| crystal | symmetry | method | result |
|---|---|---|---|
| GdRu2Si2 | I4/mmm | r²SCAN | interband part of Im ε(ω) at a photon energy of 0.5 eV 28; interband part of Im ε(ω) at a photon energy of 0.75 eV 26; interband part of Im ε(ω) at a photon energy of 1 eV 19; interband part of Im ε(ω) at a photon energy of 1.25 eV 14; interband part of Im ε(ω) at a photon energy of 1.5 eV 10; interband part of Im ε(ω) at a photon energy of 2 eV 15 |
| SrRhBi₂ | Cmcm, #63 | r²SCAN+rVV10 | interband part of Im ε(ω) at a photon energy of 0.5 eV 50; interband part of Im ε(ω) at a photon energy of 0.75 eV 33; interband part of Im ε(ω) at a photon energy of 1 eV 31; interband part of Im ε(ω) at a photon energy of 1.25 eV 23; interband part of Im ε(ω) at a photon energy of 1.5 eV 20; interband part of Im ε(ω) at a photon energy of 2 eV 13 |
| NbNiRhIn | F-43m | r²SCAN | interband part of Im ε(ω) at a photon energy of 0.5 eV 28; interband part of Im ε(ω) at a photon energy of 0.75 eV 22; interband part of Im ε(ω) at a photon energy of 1 eV 31; interband part of Im ε(ω) at a photon energy of 1.25 eV 36; interband part of Im ε(ω) at a photon energy of 1.5 eV 28; interband part of Im ε(ω) at a photon energy of 2 eV 22 |
| Mg₅Rh₂Pd | Pbam, #55 | r²SCAN | interband part of Im ε(ω) at a photon energy of 3 eV 10; interband part of Im ε(ω) at a photon energy of 5 eV 4.1 |
| Sc₄MgIr₃ | R3̄m, #166 | r²SCAN | interband part of Im ε(ω) at a photon energy of 0.5 eV 12; interband part of Im ε(ω) at a photon energy of 0.75 eV 7.2; interband part of Im ε(ω) at a photon energy of 1 eV 28; interband part of Im ε(ω) at a photon energy of 1.25 eV 44; interband part of Im ε(ω) at a photon energy of 1.5 eV 41; interband part of Im ε(ω) at a photon energy of 2 eV 18 |
| FePd₄Au₃ | P4/mmm, #123 | r²SCAN | interband part of Im ε(ω) at a photon energy of 0.5 eV 61; interband part of Im ε(ω) at a photon energy of 0.75 eV 47; interband part of Im ε(ω) at a photon energy of 1 eV 35; interband part of Im ε(ω) at a photon energy of 1.25 eV 32; interband part of Im ε(ω) at a photon energy of 1.5 eV 26; interband part of Im ε(ω) at a photon energy of 2 eV 17 |
| Pt6GaSn | P4/mmm | r²SCAN | interband part of Im ε(ω) at a photon energy of 0.5 eV 11; interband part of Im ε(ω) at a photon energy of 0.75 eV 17; interband part of Im ε(ω) at a photon energy of 1 eV 24; interband part of Im ε(ω) at a photon energy of 1.25 eV 31; interband part of Im ε(ω) at a photon energy of 1.5 eV 32; interband part of Im ε(ω) at a photon energy of 2 eV 46 |
| RbAg₅Se₃ | P4/nbm, #125 | r²SCAN | interband part of Im ε(ω) at a photon energy of 3 eV 7.0; interband part of Im ε(ω) at a photon energy of 5 eV 8.2 |
| TbBe13 | Fm-3c | r²SCAN | interband part of Im ε(ω) at a photon energy of 3 eV 13; interband part of Im ε(ω) at a photon energy of 5 eV 11 |
| VRh₂Cu | Pmmn, #59 | r²SCAN | interband part of Im ε(ω) at a photon energy of 0.5 eV 57; interband part of Im ε(ω) at a photon energy of 0.75 eV 57; interband part of Im ε(ω) at a photon energy of 1 eV 59; interband part of Im ε(ω) at a photon energy of 1.25 eV 49; interband part of Im ε(ω) at a photon energy of 1.5 eV 51; interband part of Im ε(ω) at a photon energy of 2 eV 45 |
| Ba2Rh2Sn2N | C2/m | r²SCAN | interband part of Im ε(ω) at a photon energy of 0.5 eV 30; interband part of Im ε(ω) at a photon energy of 0.75 eV 19; interband part of Im ε(ω) at a photon energy of 1 eV 14; interband part of Im ε(ω) at a photon energy of 1.25 eV 16; interband part of Im ε(ω) at a photon energy of 1.5 eV 14; interband part of Im ε(ω) at a photon energy of 2 eV 11 |
| Ba₆Ag₅Ge | Immm, #71 | r²SCAN | interband part of Im ε(ω) at a photon energy of 0.5 eV 35; interband part of Im ε(ω) at a photon energy of 0.75 eV 26; interband part of Im ε(ω) at a photon energy of 1 eV 27; interband part of Im ε(ω) at a photon energy of 1.25 eV 16; interband part of Im ε(ω) at a photon energy of 1.5 eV 11; interband part of Im ε(ω) at a photon energy of 2 eV 7.2 |